Simulation summary

| formula | space group | functional | result |
|---|---|---|---|
| MnGaMoO6 | P42nm | r2SCAN+U | 1D u_rms(Mn) at 298 K 0.051 Å; 1D u_rms(Ga) at 298 K 0.060 Å; 1D u_rms(Mo) at 298 K 0.052 Å; 1D u_rms(O) at 298 K 0.067 Å |
| MnGa4 | Im-3m | r²SCAN | 1D u_rms(Mn) at 298 K 0.060 Å; 1D u_rms(Ga) at 298 K 0.098 Å |